First-principles data

Within r²SCAN+U, MgV6O7 in R3m is found to have a volume of the unit cell (hexagonal axes, Z = 3) of 418.3 Å³.
Within PBEsol, Cd5ZnSe5Te in Pmm2 is found to have a volume of the unit cell of 337.9 Å³ and a number of atoms in the cell of 12.
Ge3Sb2SeS2Te3 in Cm was studied in r2SCAN, where its volume of the unit cell (22 atoms) equals 630.6 Å³.
Within r2SCAN, LiZrCu3Au in R3m is found to have a volume of the unit cell (hexagonal axes) of 269.7 Å³ and a number of atoms in the cell of 18.
Y4Bi4Sn6RuWO28 in P1 was studied in r²SCANh, where its volume of the unit cell equals 577.7 Å³ and its number of atoms in the cell equals 44.
Within r²SCAN+rVV10, Au3SbSe4 in P-1 is found to have a volume of the unit cell of 389.8 Å³ and a number of formula units Z of 2.
B2 VRu was studied in LDA, where its volume of the unit cell equals 25.73 Å³ and its number of formula units Z equals 1.
Ti4Pt4In2BiSb in I-4 was studied in PET-OMAD-S (machine-learned potential), where its volume of the unit cell (24 atoms) equals 474.9 Å³.